DFT results

[HSE06 with spin–orbit coupling] CuAlGeS4 (I-4, #82), n-type conduction: maximum S²σ/τ at 300 K for abs(S) ≥ 100 μV/K = 5.3 ×10¹⁰ W/(m K² s)
[HSE06 with spin–orbit coupling] AuAsSe (Pca21, #29), hole transport: peak thermoelectric power factor per relaxation time at 300 K = 16 ×10¹⁰ W/(m K² s), peak thermoelectric power factor per relaxation time at 600 K = 36 ×10¹⁰ W/(m K² s), peak thermoelectric power factor per relaxation time at 900 K = 51 ×10¹⁰ W/(m K² s)
[HSE06] BaErCuS3 (Cmcm, #63), hole transport: maximum S²σ/τ at 300 K for abs(S) ≥ 100 μV/K = 8.3 ×10¹⁰ W/(m K² s)
[r2SCAN with spin–orbit coupling] Sb4Te3Se3 (Cm), holes (remark: The undoped crystal's own electrons and holes change the coefficient by 10 μV/K or more up to 10¹⁸ per cm³ at 300 K, up to 10¹⁹ at 600 K and up to 10²⁰ at 900 K, and the second set's often at heavier doping and lower temperature too. Those values hang on the gap, and on giving electrons and holes the same relaxation time. r2SCAN usually makes a gap too narrow. HSE06 gives these bands a gap of 0.06 eV): peak thermoelectric power factor per relaxation time at 300 K = 19 ×10¹⁰ W/(m K² s), peak thermoelectric power factor per relaxation time at 600 K = 42 ×10¹⁰ W/(m K² s), peak thermoelectric power factor per relaxation time at 900 K = 58 ×10¹⁰ W/(m K² s)
[HSE06 with spin–orbit coupling] Ca4BiNTe (Cmcm, #63), n-type conduction: maximum S²σ/τ at 600 K for abs(S) ≥ 100 μV/K = 7.3 ×10¹⁰ W/(m K² s), maximum S²σ/τ at 900 K for abs(S) ≥ 100 μV/K = 13 ×10¹⁰ W/(m K² s)
[HSE06 with spin–orbit coupling] Ba3SiS5 (I4/mcm, #140), hole transport: maximum S²σ/τ at 300 K for abs(S) ≥ 100 μV/K = 8.8 ×10¹⁰ W/(m K² s)
[HSE06 with spin–orbit coupling] Hg3Te2Cl2 (I213), electrons: peak thermoelectric power factor per relaxation time at 300 K = 10 ×10¹⁰ W/(m K² s), peak thermoelectric power factor per relaxation time at 600 K = 28 ×10¹⁰ W/(m K² s), peak thermoelectric power factor per relaxation time at 900 K = 50 ×10¹⁰ W/(m K² s)
[r2SCAN with spin–orbit coupling] MgZn3O4 (Pmn21), holes: peak thermoelectric power factor per relaxation time at 300 K = 16 ×10¹⁰ W/(m K² s), peak thermoelectric power factor per relaxation time at 600 K = 37 ×10¹⁰ W/(m K² s), peak thermoelectric power factor per relaxation time at 900 K = 50 ×10¹⁰ W/(m K² s)
[r2SCAN with spin–orbit coupling] YCuZnAs2 (P3m1, #156), hole transport (remark: The undoped crystal's own electrons and holes change the coefficient by 10 μV/K or more up to 10¹⁸ per cm³ at 300 K, up to 10¹⁹ at 600 K and up to 10²⁰ at 900 K, and the second set's often at heavier doping and lower temperature too. Those values hang on the gap, and on giving electrons and holes the same relaxation time. r2SCAN usually makes a gap too narrow. HSE06 gives these bands a gap of 0.37 eV): peak thermoelectric power factor per relaxation time at 300 K = 5.8 ×10¹⁰ W/(m K² s), peak thermoelectric power factor per relaxation time at 600 K = 20 ×10¹⁰ W/(m K² s), peak thermoelectric power factor per relaxation time at 900 K = 40 ×10¹⁰ W/(m K² s)
[r2SCAN with spin–orbit coupling] CaMg2CrN4 (Pmn21, #31), hole transport: peak thermoelectric power factor per relaxation time at 300 K = 17 ×10¹⁰ W/(m K² s), peak thermoelectric power factor per relaxation time at 600 K = 32 ×10¹⁰ W/(m K² s), peak thermoelectric power factor per relaxation time at 900 K = 36 ×10¹⁰ W/(m K² s)
[r2SCAN with spin–orbit coupling] beta-SnSe (Cmcm), electrons (remark: The undoped crystal's own electrons and holes change the coefficient by 10 μV/K or more up to 10¹⁹ per cm³ at 600 K and up to 10¹⁹ at 900 K, and the second set's often at heavier doping and lower temperature too. Those values, of which some even have their sign reversed, hang on the gap, and on giving electrons and holes the same relaxation time. r2SCAN usually makes a gap too narrow. HSE06 gives these bands a gap of 0.45 eV): peak thermoelectric power factor per relaxation time at 300 K = 13 ×10¹⁰ W/(m K² s), peak thermoelectric power factor per relaxation time at 600 K = 47 ×10¹⁰ W/(m K² s), peak thermoelectric power factor per relaxation time at 900 K = 93 ×10¹⁰ W/(m K² s)
[HSE06 with spin–orbit coupling] Mg2WO5 (Cmcm, #63), hole transport: peak thermoelectric power factor per relaxation time at 600 K = 22 ×10¹⁰ W/(m K² s), peak thermoelectric power factor per relaxation time at 900 K = 33 ×10¹⁰ W/(m K² s)